Calculated properties

According to r2SCAN, MgCdTe2 (Cm) has an avg. distance from Te to its 4 NNs of 2.820 angstrom.